Simulation summary

Pt(111) on SrMoO4(001) (scheelite structure)
functional: r2SCAN+rVV10
remark: this method failed a lab check: a work of adhesion's change between two substrates
interfacial cleavage energy: 0.730 J m⁻²
adhesion work (no more than twice the surface energy of the metal): 0.728 J m⁻²
wetting angle θ: 131 degrees

two-layer BiTeCl
functional: r2SCAN+rVV10
reversible work of separation per unit interface area: 0.214 J m⁻²
shear-mode force constant per unit area: 12.9 GPa/nm
interlayer distance between facing atomic planes: 3.002 Å

La4Ti3O12(01-12) deposited on CaGeN2(101)
functional: r2SCAN+rVV10
work of separation (WoS): 2.39 J m⁻²
minimum atom–atom distance between film and substrate: 2.07 Å
interface dipole potential step ΔV: -0.32 eV

Y2C(0001) deposited on YH2(111)
functional: r2SCAN+rVV10
work of separation (WoS): 1.67 J m⁻²
minimum atom–atom distance between film and substrate: 2.30 Å
ΔΦ (film relative to the substrate): 1.05 eV